RuBe₄ in Cmcm was studied in r²SCAN, where its volume of the unit cell (Z = 4) equals 181.6 Å³.
MgHfCu₂ in P4/mmm was studied in PET-OMat-S (machine-learned potential), where its volume of the unit cell (4 atoms) equals 65.74 Å³ and its volume per atom equals 16.44 Å³.